Q: What does r2SCAN give for MnPt5P (space group P4/mmm)?
A: The total spin moment is 4.72 μB per formula unit.